DFT results

monoclinic C17H10N4O5 (No. 15) by r²SCAN + spin-orbit coupling -> spin splitting ΔE_VB 0.00 meV, valence-band spin-splitting strength α_v 0.00 eV Å, CB spin splitting 0.00 meV, SOC-induced spin-splitting parameter α (conduction band) 0.00 eV Å
monoclinic C8H9N3O3 (No. 4) by r²SCAN + spin-orbit coupling -> spin splitting ΔE_VB 0.00 meV, CB spin splitting 0.00 meV
monoclinic Zr(PO4)F (No. 15) by r²SCAN + spin-orbit coupling -> spin splitting ΔE_VB 0.00 meV, valence-band spin-splitting strength α_v 0.00 eV Å, CB spin splitting 0.00 meV, SOC-induced spin-splitting parameter α (conduction band) 0.00 eV Å
orthorhombic Ca3BiAs (No. 59) by r²SCAN + spin-orbit coupling -> spin splitting ΔE_VB 0.00 meV, valence-band spin-splitting strength α_v 0.00 eV Å, CB spin splitting 0.00 meV, SOC-induced spin-splitting parameter α (conduction band) 0.00 eV Å